crystal, space group, method, calculated band gap [eV]
Nb8W, I4/mmm, r²SCAN, 0.00